Computed values

[HSE06 with spin–orbit coupling] Sn2Te5 in C2/m: Seebeck coefficient α (undoped, direction of maximum σ, T = 300 K) = 257 uV/K, Seebeck coefficient α (undoped, direction of maximum σ, T = 600 K) = 176 uV/K, Seebeck coefficient α (undoped, direction of maximum σ, T = 900 K) = 141 uV/K, intrinsic Seebeck coefficient along the second most conductive axis at 300 K = -288 uV/K, intrinsic Seebeck coefficient along the second most conductive axis at 600 K = -176 uV/K, intrinsic Seebeck coefficient along the second most conductive axis at 900 K = -91 uV/K
[HISS] MoIr8 in I4/mmm: N(E) within ~0.2 eV of EF = 0.547 states/eV per atom
[HSE] CsK3Au4 in R-3m (remark: HSE06's gap comes out well under the semilocal one, so its electrons may have settled in another state): bandgap calculated with spin–orbit coupling (SOC) = 0.00 eV
[r²SCAN] Y2Pd5Si2(101) slab in P4/mmm, top layer half a plane of YPd, then Pd: vacuum work function = 3.6 eV
[r2SCAN with spin–orbit coupling] Sr3CaHf4O12 in Pm, electron transport: Seebeck coefficient S at T = 600 K and doping concentration 1e+18 cm⁻³ = -596 uV/K, Seebeck coefficient S at T = 600 K and doping concentration 1e+19 cm⁻³ = -399 uV/K, Seebeck coefficient S at T = 600 K and doping concentration 1e+20 cm⁻³ = -219 uV/K, Seebeck coefficient S at T = 600 K and doping concentration 1e+21 cm⁻³ = -95 uV/K
[r2SCAN+rVV10 with HSE06 band edges] tetragonal Ba2PbO4(001) on a hexagonal BeO(10-10) substrate: valence-band edge of the film above that of the substrate = 0.82 eV, conduction-band edge of the film above that of the substrate = -6.36 eV
[r²SCAN] Ni13Ga2 in P-1: Vzz at the Ga nucleus = 2.03 ×10²¹ V/m², (Vxx − Vyy)/Vzz at the Ga site = 0.45, unsigned quadrupole coupling constant (QCC) of Ga = 8.40 MHz, highest nuclear quadrupole resonance frequency of gallium = 4.34 MHz
[r²SCAN] B19 TiPt in Pmma, (001) surface, ending in Ti over Pt: outward shift δz of outer Ti atoms with respect to mid-slab = -0.10 angstrom
[vdW-DF3-opt1] TiMoTe4 in P-3m1, iodine incorporated on the tellurium sublattice (site 1 of 4), on 1 of 24 sublattice sites: N(E) within ~0.4 eV of EF = 0.421 states/eV per atom
[HSEsol] zinc-blende InP in F-43m: total (electronic + ionic) dielectric constant = 12 [expt.: static permittivity 12.4 (300 K)]
[PBE0] cubic Sc2O3, complex of hydrogen at an interstitial site and nitrogen incorporated on the oxygen sublattice: metastable (3+/2+) CTL above the VBM = 1.74 eV
[r²SCAN] Na2MoF8 in P1: formation energy relative to the convex hull = 0.0 meV per atom, crystal binding energy relative to isolated atoms = 4.17 eV per atom, ρ = 3.50 g/cm3
[r²SCAN] In3GaTe4 in I-42m: magnetic moment = 0.0 μ_B/atom
[r²SCAN] Zr2Ni in Pnma: mean Bader charge on zirconium atoms = 1.11 e, mean Bader charge on nickel atoms = -2.22 e
[r²SCAN] ZrTaSi in Pnma: colour parameter L* = 76, a* coordinate in CIELAB color space = 0.00, b* (CIELAB color) = 4, CIE 1976 a,b chroma = 4
[r²SCAN] Ti6IrAs2 in P-62m: worst-axis ρ0λ = 44.6 ×10⁻¹⁶ Ω m²
[r2SCAN+U] Sr2FeZrO6 in Fm-3m: Fe 3d orbital occupancy per atom = 5.6, centre of gravity of the occupied Fe 3d states with respect to the Fermi energy = -6.11 eV, Zr 4d orbital occupancy per atom = 1.9, centre of gravity of the occupied Zr 4d states with respect to the Fermi energy = -3.75 eV, O 2p orbital occupancy per atom = 5.1, centre of gravity of the occupied O 2p states with respect to the Fermi energy = -2.72 eV
[r2SCAN+rVV10] CsHf2Ti4GaSi9Te2 in P-4m2: ρ = 6.16 g/cm3, D(EF) = 0.191 per eV per atom
[r²SCAN] delta′-Ti2N in I41/amd: worst-axis ρ0λ = 24.5 ×10⁻¹⁶ Ω m²
[HSE] Sr2CaCu2O4Cl2 in I4/mmm: largest unsigned sphere-projected magnetic moment among copper sites = 0.66 μ_B
[r2SCAN+U] CrVO4 in Pmn2_1: shortest V–O bond length = 1.73 angstrom, shortest Cr–O bond length = 1.94 angstrom
[r2SCAN with spin–orbit coupling] Bi2OS2 in P4/nmm (remark: The undoped crystal's own electrons and holes change the coefficient by 10 μV/K or more up to 10¹⁸ per cm³ at 600 K and up to 10¹⁹ at 900 K, and the second set's often at heavier doping and lower temperature too. Those values, of which some even have their sign reversed, hang on the gap, and on giving electrons and holes the same relaxation time. r2SCAN usually makes a gap too narrow. HSE06 gives these bands a gap of 0.64 eV): undoped electrical conductivity over relaxation time at 300 K = 0.00060 ×10¹⁸ per Ω m s, undoped electrical conductivity over relaxation time at 600 K = 0.15 ×10¹⁸ per Ω m s
[r2SCAN+rVV10] PuCl5F in Imm2: formation energy relative to the convex hull = 181 meV per atom, crystal binding energy relative to isolated atoms = 3.32 eV per atom, ρ = 3.58 g/cm3, formation enthalpy with spin-orbit coupling = -1.754 eV per atom
[r2SCAN+rVV10] Ag2SnTe2Se in Cmc21 (remark: may be too low, without LO-TO splitting): maximum phonon frequency = 208 cm^-1
[r2SCAN+rVV10] PdSnTe3 in C2/m: calculated band gap = 0.4 eV
[r2SCAN+rVV10] tetragonal TaAs(103) deposited on cubic ZnSe(110) (remark: this method failed a lab check: work of separation): work per unit area to separate the interface into two free surfaces = 0.428 J/m2
[r²SCAN] Hf2FeNi in P4/mmm: magnetization = 0.18 T, Fermi-level spin polarization = 12 %
[r²SCAN] BaCeO3 in Imma: modulus of rigidity (G) = 48.7 GPa, Young modulus = 129 GPa, Poisson's ratio σ = 0.32, ρ = 6.30 g/cm3, inverse volume compressibility = 118 GPa, Ranganathan–Ostoja-Starzewski anisotropy index = 0.16 [expt.: BaCeO3 (perovskite type, Pnma): density 6.355 g/cm³ (X-ray cell volume)]
[r²SCAN] HfCoPt2 in P4/mmm: DOS at EF with SOC = 0.22 per eV per atom, cohesive energy per atom with spin-orbit coupling (SOC) = 6.09 eV per atom
[r²SCAN] FeNi2Zn in I4/mmm: formation energy from the elements = -0.2 eV per atom
[HSE] NaGe3N4 in Aea2: calculated minimum vertical gap between the valence and conduction bands = 3.69 eV
[r2SCAN with spin–orbit coupling] maricite-type AgMgVO4, holes: Seebeck coefficient S at T = 300 K and doping concentration 1e+18 cm⁻³ = 759 uV/K, Seebeck coefficient S at T = 300 K and doping concentration 1e+19 cm⁻³ = 561 uV/K, Seebeck coefficient S at T = 300 K and doping concentration 1e+20 cm⁻³ = 364 uV/K, Seebeck coefficient S at T = 300 K and doping concentration 1e+21 cm⁻³ = 177 uV/K